DFT results

Na2Ca3US6 in C2/m; r²SCAN; principal EFG component V_zz at the Na site 0.107 ×10²¹ V/m²; electric field gradient asymmetry η at the sodium nucleus 0.16; Na NQCC (absolute value) 0.270 MHz; Na NQR frequency ν_NQR (highest line) 0.136 MHz
elpasolite cesium sodium bismuth chloride, CB electrons; HSE06 + spin-orbit coupling; peak relaxation-time-normalized power factor at room temperature 7.5 ×10¹⁰ W/(m K² s); peak relaxation-time-normalized power factor at 600 K 13 ×10¹⁰ W/(m K² s); peak relaxation-time-normalized power factor at 900 K 13 ×10¹⁰ W/(m K² s)
cubic ordered Mg0.75Zn0.25O in No. 221, (310) surface, outermost layer MgZnO2, subsurface Mg2O2, from the bulk band edges; r²SCAN; E_vac − E_CBM 1.75 eV
Cs2YScTe4 in P2/m; r2SCAN shifted to the HSE06 gap + spin-orbit coupling; computed absorption onset energy minus bandgap 0.66 eV; absorption threshold for vertical transitions at α = 10 μm⁻¹ 2.41 eV; α_direct at λ = 589 nm 1.2 per μm; ideal solar cell efficiency η (thickness L = 0.5 μm, direct absorption) 15.2 %
orthorhombic Be2NiB in No. 62; r²SCAN; mass density 4.64 g/cm³; energy relative to the most stable decomposition products 61 meV per atom; atomisation energy per atom 4.84 eV/atom; DOS at the Fermi level 0.35 per eV per atom
monoclinic CrRbP2Se3S4 in No. 5; r2SCAN+rVV10; avg. Bader vol. (Rb) 28.5 Å^3; avg. Bader vol. (Cr) 10.2 Å^3; avg. Bader vol. (P) 12.3 Å^3; avg. Bader vol. (Se) 31.5 Å^3; avg. Bader vol. (S) 29.8 Å^3
monoclinic ZrTe2Se in No. 11; r2SCAN+D3(BJ)-ATM; V/N 27.8 A^3/atom
monoclinic ordered KBr0.2Cl0.8 in No. 12; r2SCAN+rVV10; m_h* (∥ b) 1.2 m0; m_h* (∥ a) 29 m0
stannite-type ZnCu2GeTe4; r²SCAN; ΔH_f -0.23 eV/atom
NaMnGe2O6 in C2/c; HSE (remark: with a line 81% as strong at 829 cm⁻¹); strongest IR-active phonon frequency from the HSE06 hybrid functional 737 cm⁻¹
tetragonal Al5RhLa in No. 123; r²SCAN; V/N 19.3 A^3/atom
Mo2WIn3O12 in C2/m, on the lattice of Mo2WAl3O12; LDA; computed VBM–CBM gap 0.00 eV
tetragonal PdNi2F6 in No. 136; r2SCAN+U; average electron effective mass 3.70 m0
monoclinic Mo2V9 in No. 12; r²SCAN; bulk modulus 198 GPa
orthorhombic SnInCuS4 in No. 74, 300 K; r²SCAN; 50% thermal conductivity accumulation frequency at 100 nm grain size 50 cm⁻¹; 90% thermal conductivity accumulation frequency at 100 nm grain size 141 cm⁻¹
Rb4TlBr6 in P4/mnc; r2SCAN+rVV10; Tl 6s partial density of states at the Fermi level per eV per Tl atom 0.45; Tl 6p partial density of states at the Fermi level per eV per Tl atom 0.022; Br 4p partial density of states at the Fermi level per eV per Br atom 0.16
monoclinic SrSiN2 in No. 14, (110) surface, outermost layer N, subsurface Si, N and Sr, from the bulk band edges; HSE; surface ionization potential 4.84 eV
monoclinic Pt2GeO6 in No. 12, 600 K; r2SCAN+rVV10; Λ_median of heat-carrying phonons 48 nm; κ-weighted median phonon speed 3.8 km s⁻¹; median relaxation time of heat-carrying phonons 13 ps
AgCo5S8 in F-43m, at 300 K; r²SCAN; 50% thermal conductivity accumulation frequency at 100 nm grain size 74 cm⁻¹; 90% thermal conductivity accumulation frequency at 100 nm grain size 213 cm⁻¹
RbGaH2AsO4F3 in C2/c; r²SCAN; principal EFG component V_zz at the Rb site 5.15 ×10²¹ V/m²; electric field gradient asymmetry η at the rubidium nucleus 0.73; Rb NQCC (absolute value) 16.6 MHz; Rb NQR frequency ν_NQR (highest line) 9.01 MHz; principal EFG component V_zz at the Ga site 6.25 ×10²¹ V/m²; electric field gradient asymmetry η at the gallium nucleus 0.28
In3GaN4 in Cm; PET-OMAD-S (machine-learned potential); Hill-averaged shear modulus G_H 58.07 GPa; isotropic Young's modulus in the Voigt–Reuss–Hill (VRH) scheme 152.8 GPa; max. Γ phonon freq. (computed cell) 595.7 cm⁻¹; enthalpy of mixing ΔH_mix from the P63mc end members InN and GaN 39.92 meV per atom; Poisson's ratio (Voigt–Reuss–Hill average) 0.316; calculated Vickers hardness (empirical relation) 8.769 GPa
orthorhombic Au2NaPSe4 in No. 23; r2SCAN+rVV10; effective hole mass for density of states calculations 0.74 m0; VB effective density of states at room temperature 1.6e+19 cm⁻³; energy offset between the first and second valence bands 0.31 eV
WO(P2O7) in Pnma; r²SCAN; conduction-band density-of-states effective mass 6.2 m0; effective density of states in the conduction band at room temperature 3.9e+20 cm⁻³; energy difference between the first and second conduction bands 0.00 eV; hole effective mass 8.9 m0; effective hole mass for density of states calculations 12 m0; VB effective density of states at room temperature 1e+21 cm⁻³
monoclinic OsSbS in No. 14, (100) surface, outermost layer S, subsurface Os; r²SCAN; out-of-plane displacement of outer sulfur atoms (positive away from the slab centre) -0.14 angstrom